Computed values

Formula & Symmetry & Functional & Remark & Result \\
\hline
Ag₂NiSn & P4/nmm & DFT (PBEsol) & - & unit cell volume 129.0 Å³; number of formula units Z 2; volume per atom 16.12 Å³ \\
ordered PbZr₀.₅Ti₀.₅O₃ & Cm & HISS & - & conventional cell volume 271.7 Å³; number of atoms in the cell 20 \\
CaCdCu₄O₆ & Pmm2 & hybrid DFT (HSE06) & - & cell volume (Z = 1) 146.0 Å³ \\
NaCo₂F₈ & P-1 & r2SCAN+U & - & unit cell volume (11 atoms) 144.1 Å³; volume per atom 13.10 Å³ \\
ZnIn₂S₂Se₂ & P1 & hybrid DFT (HSE06) & - & cell volume (7 atoms) 183.0 Å³ \\
CuHgInTe₃ & Cm & DFT (PBEsol) & - & conventional cell volume 373.5 Å³; number of formula units Z 2 \\
YIn₂Se₄ & R-3m & rev-vdW-DF2 & - & cell volume (hexagonal axes) 621.2 Å³; number of atoms in the cell 21 \\
FeIr₄ZnGa₂ & P4/mmm & DFT (PBEsol) & - & unit cell volume (8 atoms) 107.9 Å³ \\
magnesium aluminate & C2/m & DFT (r2SCAN) & - & conventional cell volume (Z = 4) 346.9 Å³; volume per atom 12.39 Å³ \\
ZrTaW₂Mo₄ & R-3m & EAM (force field) & - & volume of the unit cell (hexagonal axes, Z = 3) 399.2 Å³; volume per atom 16.64 Å³ \\
Pt₃Cu₄ & R3 & DFT (r2SCAN) & - & volume of the unit cell (hexagonal axes) 279.9 Å³; number of atoms in the cell 21; volume per atom 13.33 Å³ \\
Cd2NiPaO6 & C2/m & r2SCAN+U & - & unit cell volume 251.6 Å³; number of formula units Z 2 \\
SrAu₂Zn₂ & I4/mmm & TPSS & - & unit cell volume (10 atoms) 212.1 Å³; volume per atom 21.21 Å³ \\
Sr₂BC₂N₂(CN) & Cm & DFT (r2SCAN) & - & unit cell volume (18 atoms) 301.3 Å³ \\
kesterite Ag₂ZnSiSe₄ & - & DFT (r2SCAN) & - & unit cell volume (Z = 2) 385.6 Å³ \\
LaCoAs & I41md & SevenNet-l3i5 (machine-learned potential) & - & volume of the unit cell (12 atoms) 248.3 Å³; volume per atom 20.69 Å³ \\
SrAg₂Se₂ & I4/mmm & DFT (PBEsol) & - & unit cell volume (10 atoms) 225.8 Å³ \\
Sn₃Zn₂S₅ & I4/mmm & SevenNet-l3i5 (machine-learned potential) & - & unit-cell volume (Z = 2) 444.9 Å³ \\
Mn₂Fe₃Co₂ & I4mm & DFT (PBEsol) & doubtful & volume of the unit cell (14 atoms) 145.7 Å³ \\
FeAs2 & Pnnm & DFT (PBEsol) & - & unit cell volume (6 atoms) 87.97 Å³ \\
Na₃GaS₃ & P2₁/c & DFT (r2SCAN) & - & volume of the unit cell (28 atoms) 622.4 Å³ \\
B₂Al₂NAs₂P & P1 & HISS & - & unit cell volume (8 atoms) 111.9 Å³; volume per atom 13.99 Å³ \\
PtNiGe₂ & Pmn2₁ & PET-OMat-S (machine-learned potential) & - & unit cell volume (Z = 2) 123.7 Å³ \\
BaSrZr₂O₆ & P4/mmm & DFT (LDA) & - & unit cell volume 139.0 Å³; number of formula units Z 1; volume per atom 13.90 Å³ \\